## orthorhombic NiRuY2Ge4 (space group Amm2, No. 38)
HISS results
cell volume: 289.5 Å³
number of atoms in the cell: 16

## trigonal SnY3S2 (space group P-3m1, No. 164)
r2SCAN meta-GGA results
conventional cell volume (Z = 1): 142.9 Å³

## trigonal WGeSi2O8 (space group P3m1, No. 156)
DFT (PBE) results
volume of the unit cell: 250.6 Å³
number of formula units Z: 1

## orthorhombic CsGeB3O7 (space group Pna21, No. 33)
DFT (PBEsol) results
unit cell volume: 661.4 Å³
number of atoms in the cell: 48

## orthorhombic WOCl3 (space group Immm, No. 71)
r²SCAN+rVV10 results
cell volume: 445.6 Å³
number of atoms in the cell: 20
volume per atom: 22.28 Å³

## tetragonal TlZnAg6 (space group P4/mmm, No. 123)
PET-OMAD-S (machine-learned potential) results
cell volume V (Z = 1): 137.2 Å³

## monoclinic SnCdTl2Te3Se (space group Cm, No. 8)
DFT (PBEsol) results
unit-cell volume: 466.7 Å³
number of atoms in the cell: 16
volume per atom: 29.17 Å³

## monoclinic Pb3Se2Te (space group C2/m, No. 12)
HSE06 hybrid DFT results
conventional cell volume (12 atoms): 373.4 Å³

## TlOH (space group P3m1)
rev-vdW-DF2 results
unit cell volume: 55.56 Å³
number of formula units Z: 1

## trigonal In2HgAg2S5 (space group P3m1, No. 156)
optB88-vdW results
unit-cell volume: 544.7 Å³
number of atoms in the cell: 20

## tetragonal RbF2 (space group I4/mmm, No. 139)
DFT-LDA results
unit-cell volume (6 atoms): 100.9 Å³
volume per atom: 16.81 Å³

## tetragonal Ni2CoSi6 (space group I4/mmm, No. 139)
MACE-MPA-0 (machine-learned potential) results
volume of the conventional unit cell: 238.6 Å³
number of formula units Z: 2

## monoclinic Zn4TeSSe2 (space group Cm, No. 8)
r2SCAN meta-GGA results
cell volume (16 atoms): 372.7 Å³

## FeReF7 (space group C2/c)
HSE06+D3 results
volume of the conventional unit cell: 571.3 Å³
number of atoms in the cell: 36
volume per atom: 15.87 Å³

## L12 ZnPt3
r2SCAN meta-GGA results
conventional cell volume (4 atoms): 59.08 Å³

## MgO (space group Fm-3m)
PET-OMATPES (a learned potential that was trained on r²SCAN), at its own relaxed structure and not DFT's results
cell volume V (8 atoms): 74.16 Å³

## monoclinic BiAlO3 (space group C2/m, No. 12)
AM05 results
volume of the conventional unit cell (Z = 4): 244.9 Å³

## trigonal Zn2PCl (space group P3m1, No. 156)
PBE+D3 results
conventional cell volume (Z = 1): 89.29 Å³
volume per atom: 22.32 Å³

## tetragonal BiBa2H (space group P4/nmm, No. 129)
r2SCAN meta-GGA results
unit cell volume: 267.0 Å³
number of atoms in the cell: 8

## trigonal GaBiSO6 (space group P312, No. 149)
r²SCAN+D3(BJ) results
cell volume V (Z = 1): 100.6 Å³

## tetragonal Li8Te3S (space group I4/mmm, No. 139)
r2SCAN meta-GGA results
unit cell volume (24 atoms): 505.4 Å³

## rhombohedral GeTe
optB88-vdW results
cell volume V (hexagonal axes): 170.6 Å³
number of formula units Z: 3

## perovskite SnBaO3
BEEF-vdW results
conventional cell volume: 73.45 Å³
number of formula units Z: 1

## tetragonal Au2RbCs (space group P4/mmm, No. 123)
DFT (PBE) results
cell volume V (4 atoms): 157.3 Å³